Simulation summary

Calculations on ordered TiS₀.₅Se₁.₅ (space group No. 6) (-3% strain applied along the [100] axis) with PBEsol+DMFT yield an electronic heat capacity coefficient of 1.326 mJ/(mol K²).